DFT results

With r2SCAN+U, we obtain for SrNiSi2O6 (space group C2/c) a rms displacement at 298 K (Sr, a) of 0.100 Å, a rms displacement at 298 K (Sr, b) of 0.069 Å, a rms displacement at 298 K (Sr, c) of 0.082 Å, a rms displacement at 298 K (Ni, a) of 0.071 Å, a rms displacement at 298 K (Ni, b) of 0.070 Å and a rms displacement at 298 K (Ni, c) of 0.065 Å. Calculations on ZnGa2Se4 (space group P-42m) with r2SCAN yield a rms displacement at 298 K (Zn, c) of 0.106 Å, a rms displacement at 298 K (Zn, perpendicular to c) of 0.113 Å, a rms displacement at 298 K (Ga, c) of 0.105 Å, a rms displacement at 298 K (Ga, perpendicular to c) of 0.098 Å, a rms displacement at 298 K (Se, c) of 0.098 Å and a rms displacement at 298 K (Se, perpendicular to c) of 0.099 Å. Calculations on CoBO3 (space group R-3c) with r2SCAN+U yield a rms displacement at 298 K (Co, c) of 0.048 Å, a rms displacement at 298 K (Co, perpendicular to c) of 0.043 Å, a rms displacement at 298 K (B, c) of 0.066 Å, a rms displacement at 298 K (B, perpendicular to c) of 0.053 Å, a rms displacement at 298 K (O, c) of 0.067 Å and a rms displacement at 298 K (O, perpendicular to c) of 0.055 Å. Calculations on Ba3NbP3O (space group Pnma) with r2SCAN+rVV10 yield a rms displacement at 298 K (Ba, a) of 0.106 Å, a rms displacement at 298 K (Ba, b) of 0.110 Å, a rms displacement at 298 K (Ba, c) of 0.110 Å, a rms displacement at 298 K (Nb, a) of 0.083 Å, a rms displacement at 298 K (Nb, b) of 0.093 Å and a rms displacement at 298 K (Nb, c) of 0.088 Å. With r2SCAN+U, we obtain for Ga2V4O9 (space group C2/c) a rms displacement at 298 K (Ga, a) of 0.062 Å, a rms displacement at 298 K (Ga, b) of 0.060 Å, a rms displacement at 298 K (Ga, c) of 0.065 Å, a rms displacement at 298 K (V, a) of 0.058 Å, a rms displacement at 298 K (V, b) of 0.058 Å and a rms displacement at 298 K (V, c) of 0.061 Å. With r2SCAN+U, we obtain for LuNiO3 (space group P21/c) a rms displacement at 298 K (O, a) of 0.073 Å, a rms displacement at 298 K (O, b) of 0.071 Å and a rms displacement at 298 K (O, c) of 0.074 Å. Calculations on LaGeBO5 (space group P31) with r2SCAN yield a rms displacement at 298 K (O, c) of 0.081 Å and a rms displacement at 298 K (O, perpendicular to c) of 0.096 Å. With r2SCAN, we obtain for Ca2InRuO6 (space group P21/c) a rms displacement at 298 K (Ru, a) of 0.055 Å, a rms displacement at 298 K (Ru, b) of 0.053 Å, a rms displacement at 298 K (Ru, c) of 0.055 Å, a rms displacement at 298 K (O, a) of 0.083 Å, a rms displacement at 298 K (O, b) of 0.082 Å and a rms displacement at 298 K (O, c) of 0.085 Å. With r2SCAN+rVV10, we obtain for MgAl2Te2Se2 (space group P1) a rms displacement at 298 K (Te, a) of 0.116 Å, a rms displacement at 298 K (Te, b) of 0.111 Å, a rms displacement at 298 K (Te, c) of 0.118 Å, a rms displacement at 298 K (Se, a) of 0.112 Å, a rms displacement at 298 K (Se, b) of 0.115 Å and a rms displacement at 298 K (Se, c) of 0.107 Å. Calculations on BiB2O4F (space group P32) with r2SCAN yield a rms displacement at 298 K (F, c) of 0.108 Å and a rms displacement at 298 K (F, perpendicular to c) of 0.121 Å. With r2SCAN, we obtain for perovskite CaNbO3 a rms displacement at 298 K (O, a) of 0.081 Å, a rms displacement at 298 K (O, b) of 0.081 Å and a rms displacement at 298 K (O, c) of 0.081 Å. Calculations on BaMn3(P2O7)2 (space group P21/c) with r2SCAN+U yield a rms displacement at 298 K (Ba, a) of 0.085 Å, a rms displacement at 298 K (Ba, b) of 0.106 Å, a rms displacement at 298 K (Ba, c) of 0.084 Å, a rms displacement at 298 K (Mn, a) of 0.083 Å, a rms displacement at 298 K (Mn, b) of 0.088 Å and a rms displacement at 298 K (Mn, c) of 0.085 Å. With r2SCAN, we obtain for CuS2 (space group Pnnm) a rms displacement at 298 K (Cu, a) of 0.108 Å, a rms displacement at 298 K (Cu, b) of 0.110 Å, a rms displacement at 298 K (Cu, c) of 0.107 Å, a rms displacement at 298 K (S, a) of 0.088 Å, a rms displacement at 298 K (S, b) of 0.089 Å and a rms displacement at 298 K (S, c) of 0.104 Å. With r2SCAN+rVV10, we obtain for Ag2InAlTe4 (space group I-4) a rms displacement at 298 K (Ag, c) of 0.178 Å, a rms displacement at 298 K (Ag, perpendicular to c) of 0.179 Å, a rms displacement at 298 K (In, c) of 0.128 Å, a rms displacement at 298 K (In, perpendicular to c) of 0.135 Å, a rms displacement at 298 K (Al, c) of 0.120 Å and a rms displacement at 298 K (Al, perpendicular to c) of 0.125 Å. Calculations on RbSnSe2S (space group P-1) with r2SCAN+rVV10 yield a rms displacement at 298 K (Se, a) of 0.146 Å, a rms displacement at 298 K (Se, b) of 0.190 Å, a rms displacement at 298 K (Se, c) of 0.163 Å, a rms displacement at 298 K (S, a) of 0.119 Å, a rms displacement at 298 K (S, b) of 0.194 Å and a rms displacement at 298 K (S, c) of 0.129 Å. With r2SCAN+U, we obtain for rutile-type VF2 a rms displacement at 298 K (V, c) of 0.076 Å, a rms displacement at 298 K (V, perpendicular to c) of 0.079 Å, a rms displacement at 298 K (F, c) of 0.092 Å and a rms displacement at 298 K (F, perpendicular to c) of 0.116 Å. Calculations on Sr2TcO4 (space group I4/mmm) with r2SCAN yield a rms displacement at 298 K (Sr, c) of 0.067 Å, a rms displacement at 298 K (Sr, perpendicular to c) of 0.087 Å, a rms displacement at 298 K (Tc, c) of 0.059 Å, a rms displacement at 298 K (Tc, perpendicular to c) of 0.049 Å, a rms displacement at 298 K (O, c) of 0.087 Å and a rms displacement at 298 K (O, perpendicular to c) of 0.094 Å. Calculations on FeAsP (space group Pmn21) with r2SCAN yield a rms displacement at 298 K (Fe, a) of 0.050 Å, a rms displacement at 298 K (Fe, b) of 0.051 Å, a rms displacement at 298 K (Fe, c) of 0.050 Å, a rms displacement at 298 K (As, a) of 0.060 Å, a rms displacement at 298 K (As, b) of 0.054 Å and a rms displacement at 298 K (As, c) of 0.056 Å. With r2SCAN, we obtain for HfS2 (space group P21/m) a rms displacement at 298 K (Hf, a) of 0.079 Å, a rms displacement at 298 K (Hf, b) of 0.076 Å, a rms displacement at 298 K (Hf, c) of 0.076 Å, a rms displacement at 298 K (S, a) of 0.082 Å, a rms displacement at 298 K (S, b) of 0.087 Å and a rms displacement at 298 K (S, c) of 0.075 Å. With r2SCAN, we obtain for CuGePS (space group R3m) a rms displacement at 298 K (Cu, c) of 0.096 Å, a rms displacement at 298 K (Cu, perpendicular to c) of 0.114 Å, a rms displacement at 298 K (Ge, c) of 0.081 Å, a rms displacement at 298 K (Ge, perpendicular to c) of 0.080 Å, a rms displacement at 298 K (P, c) of 0.080 Å and a rms displacement at 298 K (P, perpendicular to c) of 0.080 Å. Calculations on AgMg2InS4 (space group I-42m) with r2SCAN yield a rms displacement at 298 K (S, c) of 0.115 Å and a rms displacement at 298 K (S, perpendicular to c) of 0.113 Å. Calculations on LiInSiO4 (space group Pnma) with r2SCAN yield a rms displacement at 298 K (Li, a) of 0.137 Å, a rms displacement at 298 K (Li, b) of 0.130 Å, a rms displacement at 298 K (Li, c) of 0.128 Å, a rms displacement at 298 K (In, a) of 0.063 Å, a rms displacement at 298 K (In, b) of 0.063 Å and a rms displacement at 298 K (In, c) of 0.067 Å. Calculations on Tl2TcF6 (space group P-3m1) with r2SCAN yield a rms displacement at 298 K (Tl, c) of 0.179 Å, a rms displacement at 298 K (Tl, perpendicular to c) of 0.164 Å, a rms displacement at 298 K (Tc, c) of 0.123 Å, a rms displacement at 298 K (Tc, perpendicular to c) of 0.114 Å, a rms displacement at 298 K (F, c) of 0.170 Å and a rms displacement at 298 K (F, perpendicular to c) of 0.167 Å. With r2SCAN+rVV10, we obtain for Tm(OH)2Cl (space group P21/m) a rms displacement at 298 K (Tm, a) of 0.072 Å, a rms displacement at 298 K (Tm, b) of 0.064 Å, a rms displacement at 298 K (Tm, c) of 0.087 Å, a rms displacement at 298 K (O, a) of 0.082 Å, a rms displacement at 298 K (O, b) of 0.087 Å and a rms displacement at 298 K (O, c) of 0.088 Å.